Calculated properties

* LaBO3 (space group Pnma): r²SCAN one-dimensional r.m.s. amplitude of vibration of lanthanum atoms at 0 K 0.033 angstrom, one-dimensional r.m.s. amplitude of vibration of boron atoms at 0 K 0.052 angstrom, one-dimensional r.m.s. amplitude of vibration of oxygen atoms at 0 K 0.060 angstrom
* a-O₀.₆Al₀.₄, Be-on-Al substitution, mean value for the sites sampled: r²SCAN (remark: the same calculation in HSE06 failed its lab check; a learned potential made the glass) acceptor level (0/−1) above Ev 0.26 eV
* palmierite-type Ba₃V₂O₈(0001) with an α-Pt₂Si(100) overlayer, coincidence cell 4: r²SCAN+rVV10 (remark: this method failed a lab check: work of separation) work of separation 0.391 J/m²
* Na2MnP5O15 (space group P21/m): r²SCAN+U bulk/shear modulus ratio 1.49, longitudinal sound velocity 5.06 km/s, sound velocity vT (shear mode) 3.01 km/s, Debye sound velocity vD 3.34 km/s, Debye characteristic temperature 422 K, minimum lattice contribution to the thermal conductivity 1.1 W/mK
* SrMg2As2 (space group P-3m1), As vacancy: r²SCAN+rVV10 with HSE06 band edges (remark: further charges may be stable) ZPL of the conduction-band-to-defect transition (initial charge state +2) 1.64 eV, Franck–Condon relaxation energy on electron trapping by the +2 charge state 0.38 eV, mean phonon energy of the q → q − 1 electron-capture transition with q = +2 24 meV, lower bound on the electron–phonon coupling strength (Huang–Rhys S) for electron capture at defect charge +2 15.8, classical activation energy for non-radiative electron capture by a centre of charge +2 1.04 eV, PL peak position for radiative electron capture by the +2 charge state 1.26 eV
* SrSnO3 (space group Imma), Sb on Sn's site, in the growth that favours it most: r²SCAN with HSE06 band edges (remark: further charges may be stable; The perfect crystal gains by a distortion that a defect or a carrier set off in another calculation, so it is probably unstable at 0 K, and these numbers are for the undistorted form) formation energy at the VBM for charge state +1 -2.99 eV
* (210)-oriented cubic antiperovskite K₃AuO surface, KAu termination above K₂O and, on the other side, K₂O termination above KAu: r²SCAN+rVV10 mean surface energy γ 0.43 J/m², occupied surface-state level above the bulk VBM 0.33 eV, mean tensile surface stress τ (in-plane average) 0.3 N/m
* ScAl4P5 (space group Cmc21): HSE computed Eg (direct) 2.45 eV
* Pt₂SbAs (space group P3m1): r²SCAN hyperbolic bandwidth 0.00 eV, mean imaginary part of the interband dielectric function from 800 to 2500 nm 29
* Zr5Sb3S (space group P63/mcm): r²SCAN Fermi-level density of states g(EF) in the presence of SOC 0.50 per eV per atom
* TiCu₂ (space group P6/mmm), at the lattice parameters of TiAg₂: r²SCAN average distance from each atom to its closest neighbor 2.696 angstrom, mean distance d_avg of the 11 nearest atoms from the Cu site 2.869 angstrom
* La2Mg4CoPd (space group Amm2): r²SCAN E_form -0.27 eV/atom
* SrCaBiI (space group R-3m): r²SCAN+rVV10 V/N 40.5 Å³ per atom
* MgHfZnIn (space group Pmmm): r²SCAN elastic tensor component C44 66.1 GPa, elastic tensor component C55 65.3 GPa, elastic tensor component C66 74.4 GPa
* Sr6FeIr2O12 (space group C2/m), at 300 K: r²SCAN+U third-order force as a percentage of the second-order force for classical thermal displacements 16, percentage contribution of four-phonon processes to the scattering of heat-carrying phonons 15
* GdBrCl (space group R3m), (01-18) surface: r²SCAN+rVV10 (remark: may be polar) surface energy per unit area 0.48 J/m²